Calculated properties

## In4Al2AsPSb4 [No. 5], at a pressure of 1 GPa
HSE06 results
longest In bond length in the first coordination shell: 2.781 Å
volumetric strain: -1.772 %